Calculated properties

Formula; Space group; Method; Volume-normalised absorption cross-section of a small spherical particle in water over 400–700 nm [μm²/μm³]; Volume-normalised absorption cross-section of a small spherical particle in water over 700–1350 nm [μm²/μm³]
Ir7Sc3B2; Cmmm; r²SCAN; 9.6; 3.5